r²SCAN run on Ca4Si2Se7S (Pm) finished: total (electronic + ionic) dielectric constant = 13
r²SCAN run on Sc8As3Se4S (R-3m) finished: interband part of Im ε(ω) at a photon energy of 0.5 eV = 8.9, interband part of Im ε(ω) at a photon energy of 0.75 eV = 13, interband part of Im ε(ω) at a photon energy of 1 eV = 9.4, interband part of Im ε(ω) at a photon energy of 1.25 eV = 4.7, interband part of Im ε(ω) at a photon energy of 1.5 eV = 3.2, interband part of Im ε(ω) at a photon energy of 2 eV = 3.8
r²SCAN run on Ca2Ir3PdSi4 (P-4m2) finished: occupation n_5d per Ir atom = 8.2, occupied Ir 5d band centre relative to EF = -3.44 eV, occupation n_4d per Pd atom = 9.3, occupied Pd 4d band centre relative to EF = -4.38 eV, occupation n_3p per Si atom = 2.9, occupied Si 3p band centre relative to EF = -4.15 eV
r²SCAN run on Sc3Co8Ge (R3m) finished: Co–Co nearest-neighbor distance = 2.39 Å, closest Co–Ge contact distance = 2.76 Å, closest Sc–Co contact distance = 2.76 Å
r²SCAN run on MnRh2Pt (P4/mmm) finished: Drude plasma frequency = 4.83 eV, Fermi velocity vF (rms) = 4.32 ×10⁵ m/s, bulk resistivity × electron mean free path = 9.99 ×10⁻¹⁶ Ω m², minimum plasma energy ħω_p = 4.76 eV, maximum Drude plasma frequency = 4.97 eV, product of bulk resistivity and mean free path (ρ0λ) along the optimal axis = 9.84 ×10⁻¹⁶ Ω m²
r²SCAN run on Zr3Pd4Bi2Sb2 (I-42m) finished: optical dielectric constant = 18.8, lattice contribution to the static dielectric constant = 3.03, real part of the refractive index = 4.34, birefringence δ = 0.137, sub-bandgap reflectance = 0.391, electronic polarizability volume = 52.9 Å³ per formula unit
r²SCAN+rVV10 run on Ba2ZnSb2 (Ibam), at 300 K finished: wavenumber below which vibrational modes carry 50% of the heat current = 34 1/cm, wavenumber below which vibrational modes carry 90% of the heat current = 82 1/cm
r²SCAN+rVV10 run on BaS(100)/ScAlN2(010) [wurtzite (10-10)] interface finished: W_sep = 0.91 J/m2, shortest interatomic distance across the interface = 2.84 Å, interfacial dipole = -0.12 eV
r²SCAN run on ScCoNiSi2 (I-4m2) finished: main component Vzz of the EFG tensor at Sc = -0.41 ×10²¹ V/m², asymmetry parameter η of the Sc EFG tensor = 0.00, absolute value of the nuclear quadrupole coupling constant of scandium = 2.16 MHz, highest nuclear quadrupole resonance frequency of scandium = 0.463 MHz, main component Vzz of the EFG tensor at Co = -1.58 ×10²¹ V/m², asymmetry parameter η of the Co EFG tensor = 0.00
r²SCAN run on Ba3Rh7P2 (R-3m) finished: product of resistivity and electron mean free path along the least favourable axis = 21.7 ×10⁻¹⁶ Ω m²
GFN1-xTB (tight binding) run on Ga6AlN7 (I-4m2) finished: V/N = 13 Å³ per atom
r²SCAN run on Y2Hf4Al3N3 (C2/c) finished: total spin moment M_spin with spin–orbit coupling (SOC) = 0.61 μB per formula unit